Computed values

PBEsol+DMFT run on SrNiCuAl in No. 160 finished: Sommerfeld parameter γ = 5.812 mJ/(mol K²)
PBEsol+DMFT run on ScCo3B2 in No. 191 finished: Sommerfeld parameter γ = 8.274 mJ/(mol K²)
PBEsol+DMFT run on Zr2TiVS8 in No. 164 finished: Sommerfeld parameter γ = 42.41 mJ/(mol K²)
PBEsol+DMFT run on PdPtZn2O4 in R-3m, 2 + 2 superlattice finished: Sommerfeld parameter γ = 12.896 mJ/(mol K²)